Calculated properties

When wurtzite aluminum arsenide [P63mc] is calculated with MS2, the conventional cell volume is 91.90 Å³, the number of atoms in the cell is 4 and the volume per atom is 22.97 Å³.
We ran PET-OMat-S (machine-learned potential) on Mn4Pd5 intermetallic [I4/mmm] (remark: not the ground state) and found that its conventional cell volume (18 atoms) is 271.3 Å³.
We ran DFT-PBEsol on Pt2CoNiAl4 intermetallic [P4/mmm] and found that its conventional cell volume is 104.0 Å³ and its number of formula units Z is 1.
We ran BLYP on alpha-LFP and found that its conventional cell volume is 306.9 Å³ and its number of atoms in the cell is 28.
We ran r2SCAN+rVV10 on MgSb [Pbca] and found that its conventional cell volume is 450.4 Å³ and its number of formula units Z is 8.
When ScTi9N9 [P-1] is calculated with DFT (r2SCAN), the conventional cell volume (19 atoms) is 192.5 Å³.
When Cs2ZnBrCl3 [Pnma] is calculated with HSEsol, the conventional cell volume (28 atoms) is 941.4 Å³.
When β-LiAl [Fd-3m] is calculated with PET-MAD-S 1.6 (machine-learned potential), the conventional cell volume is 254.3 Å³ and the number of atoms in the cell is 16.
We ran DFT-PBEsol on Heusler ScNi2Sn [Fm-3m] and found that its conventional cell volume (16 atoms) is 235.4 Å³.
We ran DFT (r2SCAN) on Sc8InSe3S9 [P-3m1] and found that its conventional cell volume is 510.7 Å³ and its number of formula units Z is 1.
When ordered Zr0.5Ti0.5Si [Pmc21] is calculated with DFT (LDA), the conventional cell volume (8 atoms) is 125.9 Å³ and the volume per atom is 15.74 Å³.
When Ga2Al2PAs3 [Amm2] is calculated with DFT-PBEsol, the conventional cell volume (16 atoms) is 354.4 Å³.
We ran DFT-PBEsol on rutile-type chromium dioxide and found that its conventional cell volume (6 atoms) is 55.81 Å³.
We ran hybrid DFT (HSE06) on Ca3GeO [C2221] and found that its conventional cell volume is 850.0 Å³ and its number of atoms in the cell is 40.
When indium monotelluride (InTe) [Pnnm] is calculated with MACE-MPA-0 (machine-learned potential), the conventional cell volume is 271.2 Å³ and the number of formula units Z is 4.
When α-niobium dioxide [I41/a] is calculated with MACE-MPA-0 (machine-learned potential), the conventional cell volume (Z = 32) is 1174 Å³.
When Pd2Cu12AgAu9 intermetallic [P4mm] is calculated with DFT (r2SCAN), the conventional cell volume is 343.0 Å³, the number of atoms in the cell is 24 and the volume per atom is 14.29 Å³.
When orthorhombic nickel germanide is calculated with DFT (LDA), the conventional cell volume (Z = 4) is 102.3 Å³ and the volume per atom is 12.78 Å³.
We ran r2SCAN+rVV10 on C14H13N3O7Zn [P-1] and found that its conventional cell volume (76 atoms) is 729.6 Å³.
We ran AM05 on YGaCl6 (yttrium gallium chloride) [Fm-3m] and found that its conventional cell volume (32 atoms) is 995.4 Å³.
When Zr3Te2Se [R32] is calculated with DFT-PBEsol, the conventional cell volume (hexagonal axes) is 397.6 Å³, the number of formula units Z is 3 and the volume per atom is 22.09 Å³.
When Dy9Cr4P (dysprosium chromium phosphide) [P63/mmc] is calculated with DFT-PBE, the conventional cell volume (Z = 2) is 671.7 Å³.
When Mn3Co2NiSi6 (manganese cobalt nickel silicide) [Cmmm] is calculated with DFT-PBEsol, the conventional cell volume (Z = 2) is 305.4 Å³.
We ran PBE+D3(BJ) on Hf2S3Se [P3m1] (remark: doubtful) and found that its conventional cell volume is 133.9 Å³, its number of formula units Z is 1 and its volume per atom is 22.31 Å³.
We ran r2SCAN+rVV10 on YAg3Te3 (yttrium silver telluride) [P-31m] and found that its conventional cell volume (14 atoms) is 382.1 Å³.
We ran DFT (r2SCAN) on RhPt5Cu4 [P4/mmm] and found that its conventional cell volume (10 atoms) is 136.8 Å³ and its volume per atom is 13.68 Å³.
When MoAl [Cmmm] is calculated with DFT (LDA), the conventional cell volume (Z = 2) is 58.81 Å³.
We ran DFT-PBEsol on cadmium metastannate (CdSnO3) [R3c] and found that its conventional cell volume (hexagonal axes, 30 atoms) is 372.5 Å³.
We ran DFT (r2SCAN) on Cs4SiBr3 [P-42m] and found that its conventional cell volume is 1513 Å³, its number of atoms in the cell is 32 and its volume per atom is 47.29 Å³.
When ZnAt2 [P-3m1] is calculated with DFT (r2SCAN), the conventional cell volume (3 atoms) is 110.0 Å³.
We ran rev-vdW-DF2 on Zr3PtS6Se2 [C2/m] and found that its conventional cell volume is 525.3 Å³ and its number of atoms in the cell is 24.
When Rb3Ba2W2O8(AsO4) [P1] is calculated with r2SCAN0, the conventional cell volume is 821.6 Å³, the number of atoms in the cell is 40 and the volume per atom is 20.54 Å³.